## Ag3(NO3)2(SCN) (P-1)
r2SCAN meta-GGA results
shortest C–N bond length: 1.17 Å
shortest N–O bond length: 1.24 Å
shortest C–S bond length: 1.65 Å
shortest Ag–N bond length: 2.26 Å
shortest Ag–O bond length: 2.37 Å
shortest Ag–S bond length: 2.58 Å